Simulation summary

When ZnMn11O16 in C2 is calculated with PBE+U, the magnetization M is 0.18 μ_B/atom.
We ran r2SCAN+rVV10 on Eu2Ba3O5Br in Pmmm (remark: the magnetic order is undecided) and found that its magnetization M is 0.00 μ_B/atom.
We ran r2SCAN+rVV10 on Pt3Tl2Se4 in Cmmm and found that its magnetization M is 0.00 μ_B/atom.
When Ca3SiH2 in Cmcm is calculated with r2SCAN, the magnetization M is 0.00 μ_B/atom.
We ran r2SCAN+U on MoAgF8 in P6_3 and found that its magnetization M is 0.00 μ_B/atom.
We ran r2SCAN+U on Fe3MnBaO7 in P2_1 and found that its magnetization M is 0.00 μ_B/atom.
When Zr2CaNaF11 in Cm is calculated with r2SCAN, the magnetization M is 0.00 μ_B/atom.
When BeZnS2 in P3m1 is calculated with r2SCAN, the magnetization M is 0.00 μ_B/atom.
When Ga6Sr2K in P6/mmm is calculated with r2SCAN, the magnetization M is 0.00 μ_B/atom.
We ran PBE on LaAlSi in I41md and found that its magnetization M is 0.00 μ_B/atom.
We ran r2SCAN+rVV10 on RbIF2 in Pnnm and found that its magnetization M is 0.00 μ_B/atom.
We ran r2SCAN on Bi2Ag2Ba in I4/mmm and found that its magnetization M is 0.00 μ_B/atom.
When PdFe3B in Pm-3m is calculated with r2SCAN, the magnetization M is 1.73 μ_B/atom. In the lab, PdFe3B (amorphous) shows a saturation moment per atom of 1.42 μB (4.2 K, total moment divided by Fe atoms, vibrating sample magnetometer).
When IrNiTi2 in I4/mmm is calculated with r2SCAN, the magnetization M is 0.00 μ_B/atom.
We ran PBEsol on iodine pentoxide in C2 and found that its magnetization M is 0.00 μ_B/atom.
When SrPbBr4 in P-1 is calculated with r2SCAN+rVV10, the magnetization M is 0.00 μ_B/atom.
When sodium gallium hydride in I4_1/a is calculated with r2SCAN, the magnetization M is 0.00 μ_B/atom.
When lanthanum tantalum oxynitride perovskite in Imma is calculated with PBE, the magnetization M is 0.00 μ_B/atom.
When AlMgLi2 in F-43m is calculated with r2SCAN, the magnetization M is 0.00 μ_B/atom.
When VAlO3 in R-3 (-3% biaxial strain in the (0001) plane) is calculated with PBE, the magnetization M is 0.40 μ_B/atom.
We ran r2SCAN+rVV10 on KCrTe3 in Cmcm (remark: the magnetic order is undecided) and found that its magnetization M is 0.58 μ_B/atom.
When Ba3LaFe4O12 in R-3 is calculated with r2SCAN, the magnetization M is 0.00 μ_B/atom.
We ran PBE on LiY2F7 in P4/mbm and found that its magnetization M is 0.00 μ_B/atom.
When NiNb3B4 in Pmmm is calculated with PBE, the magnetization M is 0.00 μ_B/atom.